Within r²SCAN+rVV10, tetragonal Zn$_{2}$SiTe$_{4}$(101) [I-4] (remark: may be polar) is found to have a specific surface energy of 0.58 J/m^2. Within r²SCAN, orthorhombic WO$_{3}$(001) [P2$_{1}$2$_{1}$2$_{1}$] (top layer O, then WO$_{2}$) is found to have a specific surface energy of 0.43 J/m^2. The (10-10) surface of CoCO3 [R-3c] (ending in O over CoCO) was studied in r²SCAN+U, where its specific surface energy equals 0.91 J/m^2. The (110) surface of ZnBe3Se4 [I-42m] was studied in r²SCAN+rVV10, where its specific surface energy equals 0.66 J/m^2.